Simulation summary

Ge2 In1 Sr2 (P4/mbm) / r2SCAN / CIE 1976 lightness: 76 / redness (a*): 0.00 / CIELAB b*: 3 / chroma (C*ab): 3
MoNi2P2 (P-3m1) / WC (remark: doubtful: the average over energy may be far from the value at the Fermi level itself, and can even change the other way) / density of states N(E) averaged over approximately EF ± 0.2 eV: 0.350 states/eV per atom
B6 Ba2 Mn1 O12 (R-3) / r²SCAN+U (remark: without LO-TO splitting) / highest-frequency Γ mode without LO–TO splitting: 1539 cm-1
Au2 Mg1 Pd6 (P4_2/mnm) / r2SCAN / mean Bader atomic volume of magnesium: 5.3 Å^3 / mean Bader atomic volume of palladium: 16.2 Å^3 / mean Bader atomic volume of gold: 18.9 Å^3
B6 Ba1 F2 O24 Si3 Y6 (P3m1) / r2SCAN / calculated dE_g^dir/d ln V: -3.58 eV / bulk modulus (K): 147 GPa
Pu2O2S (P-3m1), +1.6% uniaxial strain along [0001] / optPBE-vdW / highest spin moment of any atom: 4.969 μB / E(ε) − E(0): 1.670 meV per atom / σ_uniaxial (tensile > 0): 2.014 GPa
Br5 Hf1 I1 Ru1 (Cm) / PET-MAD-S 1.6+D3(BJ) (machine-learned potential) / B0: 17 GPa
Eu1 Hf1 Rh2 (P4/mmm) / r2SCAN / magnetization M: 1.74 μ_B/atom
Fe1 Pt1 Sb2 Ti2 (I-42d), Ge incorporated on the Sb sublattice, in the growth regime where the defect forms most readily / r²SCAN with HSE06 band edges / defect formation energy at mid-gap: 0.24 eV
Ba2 Ge7 Pd12 (P-6) / the RPA on formation and cohesion (on r²SCAN's orbitals) / cohesive energy in the random-phase approximation: 4.08 eV per atom / RPA energy of formation ΔEf: -0.58 eV per atom
BaZnO2 (P3121), -1.6% biaxial strain in the (10-10) plane / PET-MAD-S 1.6 (machine-learned potential) / E(ε) − E(0): 3.382 meV per atom / mean in-plane stress (negative in compression): -2.025 GPa
bismuth oxyselenide (I4/mmm), neutral O-site vacancy, under oxygen-rich conditions / r2SCAN / E_form: 3.58 eV
FeVMoO7 (P-1) / r²SCAN+U / magnetization M: 0.00 μ_B/atom
In2AlPSb2 (Cm), at 1 GPa / HSE06 / average volume per atom: 29.1 Å³/atom
kesterite Ag2ZnGeS4 (I-4), N on S's site / r²SCAN with HSE06 band edges / zero-phonon line (ZPL) for electron capture at q = 0: 1.40 eV / lattice relaxation energy for electron capture by the 0 charge state: 0.18 eV / mean phonon energy of the q → q − 1 electron-capture transition with q = 0: 42 meV / lower-bound Huang-Rhys factor for capture of an electron by the defect with charge 0: 4.4 / classical electron capture barrier for charge state 0: 2.04 eV / luminescence band maximum for radiative capture of an electron by the defect with charge 0: 1.22 eV
In8 La2 Mn1 (P4/mmm) / r2SCAN / La 5d contribution to N(EF) in states per eV per La atom: 0.41 / La 4f contribution to N(EF) in states per eV per La atom: 0.11 / Mn 3d contribution to N(EF) in states per eV per Mn atom: 0.43 / In 5s contribution to N(EF) in states per eV per In atom: 0.063 / In 5p contribution to N(EF) in states per eV per In atom: 0.24